Simulation summary

DFT-r2SCAN gives the (1 1 0) surface plane of cubic scandium aluminum oxide Sc₆Al₂O in Fm3̄m, no. 225 (terminated by half a plane of Sc, with Sc₂Al₂O beneath) a WF of 3.33 eV. DFT-r2SCAN gives the (0 0 1) surface plane of tetragonal intermetallic Mg₃Pd₄In in I4/mmm, no. 139 (MgIn-terminated, with 2 Pd beneath) a WF of 3.63 eV. DFT-r2SCAN predicts that the (0 0 1) surface plane of orthorhombic intermetallic Hf₂Ni₃Rh₃ in Pmmm, no. 47 (HfNi-terminated, with 2 Rh beneath) has a WF of 4.15 eV. DFT-r2SCAN gives the (3 0 1) surface plane of monoclinic titanium nitride Ti₅N₂ in C2/c, no. 15 (terminated by Ti₀.₅N₀.₅ (out of Ti₃N₂), with half a plane of Ti, half a plane of Ti, Ti₂.₅N₁.₅ (out of Ti₃N₂) and Ti beneath) a WF of 3.00 eV. DFT-HSE06 gives the (0001) surface of RhPt4 in R-3m (11.2 Å film) a WF of 5.76 eV. DFT-r2SCAN predicts that the (110) surface of Zr3Al2O in P4132 (ending in 2 Zr over 2 Al) has a WF of 3.73 eV. DFT-r2SCAN gives the (0001) surface of GdCd3 in P63/mmc (4.9 Å film) (remark: doubtful) a WF of 3.82 eV. DFT-r2SCAN predicts that the (0 1 0) surface plane of monoclinic intermetallic TaWMo₃ in Cm, no. 8 (8.9 Å film) has a WF of 4.62 eV. r2SCAN+rVV10 gives the (1 1 0) surface plane of orthorhombic intermetallic MoPd₂ in Immm, no. 71 a WF of 4.99 eV. DFT-r2SCAN gives the (01-18) surface of Co4Si7 in R-3m (no spin) a WF of 4.84 eV. DFT-r2SCAN predicts that the (0 1 1) surface plane of orthorhombic yttrium cobalt carbide YCoC₂ in Amm2, no. 38 (Co-terminated, with C beneath) has a WF of 4.16 eV. DFT-r2SCAN predicts that the (0 0 1) surface plane of tetragonal calcium copper gold silicide CaCuAuSi₂ in I4̄m2, no. 119 (Si-terminated, with CuAu beneath) has a WF of 4.68 eV. DFT-r2SCAN predicts that the (111) surface of ZrNi2 in Fd-3m (ending in half a plane of Zr over Ni) has a WF of 4.24 eV. DFT-r2SCAN gives the (1 1 0) surface plane of tetragonal scandium rhodium boride Sc₃Rh₅B₂ in P4/mbm, no. 127 (ScRh₂-terminated, with B beneath) a WF of 4.27 eV. vdW-DF-cx gives the (1 0 0) surface plane of tetragonal intermetallic Ti₂Ru in I4/mmm, no. 139 (6.1 Å film) a WF of 3.08 eV. DFT-r2SCAN gives the (0 1 1) surface plane of orthorhombic intermetallic Ba₄Zn₃Al in Pmm2, no. 25 (terminated by 2 Ba, with 2 Zn beneath) a WF of 1.89 eV. DFT-r2SCAN predicts that the (1 1 0) surface plane of cubic intermetallic CoPt₃ in Pm3̄m, no. 221 (terminated by 2 Pt, with CoPt beneath) has a WF of 4.90 eV. DFT-r2SCAN predicts that the (1 0 0) surface plane of cubic lanthanum magnesium antimonide La₆Mg₂₃Sb in Fm3̄m, no. 225 (terminated by 4 Mg, with 4 Mg and La beneath) has a WF of 3.44 eV. DFT-PBEsol gives the (1 0 1) surface plane of tetragonal intermetallic Ta₅Mo₂ in I4/mmm, no. 139 (9.6 Å film) a WF of 3.97 eV. DFT-r2SCAN gives the (107) surface of Co2Be in I4/mmm a WF of 4.79 eV. r2SCAN+rVV10 gives the (010) surface of Sr4Pt in Cmce a WF of 2.60 eV. PBEsol+SOC predicts that the (112̄0) surface plane of hexagonal tantalum iron boride TaFeB₄ in P6/mmm, no. 191 (6.2 Å film) has a WF of 4.91 eV. DFT-HSE06 predicts that the (1 0 1) surface plane of tetragonal intermetallic La₃Zn₂ in I4/mmm, no. 139 (7.3 Å film) has a WF of 2.96 eV. DFT-r2SCAN gives the (101̄0) surface plane of hexagonal intermetallic CaCdSn in P6̄2m, no. 189 (terminated by half a plane of Cd, with CaCdSn beneath) a WF of 3.73 eV. DFT-r2SCAN predicts that the (0001) surface plane of hexagonal tantalum aluminum carbide Ta₄AlC₃ in P6₃/mmc, no. 194 (Ta-terminated, with C beneath) has a WF of 4.82 eV. DFT-r2SCAN gives the (0 1 1) surface plane of orthorhombic MgCo₆AsP₃ in Amm2, no. 38 (terminated by half a plane of AsP, with Co beneath) a WF of 4.55 eV. DFT-HSE06 gives a (101̄0)-oriented film of cobalt nickel germanide CoNiGe (about 11 Å thick (on the ordered crystal's own axes), with Pt for the outermost Co) (remark: doubtful) a WF of 4.86 eV. DFT-r2SCAN predicts that the (0001) surface plane of hexagonal intermetallic TmCd₂ in P6/mmm, no. 191 (terminated by 2 Cd, with Tm beneath) has a WF of 4.19 eV. r2SCAN+SOC gives a neutral vacancy on the Se sublattice in a sheet of In₂S₂Se (35-atom cell) a WF of 5.25 eV. DFT-r2SCAN predicts that the (22-43) surface of C40 NbSi2 in P6222 has a WF of 4.40 eV. As measured, NbSi2 (P6222) has a work function of 4.18 eV (298 K). DFT-r2SCAN predicts that the (101̄0) surface plane of hexagonal titanium cadmium nitride Ti₂CdN in P6₃/mmc, no. 194 has a WF of 3.98 eV. DFT-r2SCAN predicts that the (1 1 0) surface plane of skutterudite rhodium triarsenide (terminated by 2 As, with Rh₂As₂ beneath) has a WF of 5.04 eV.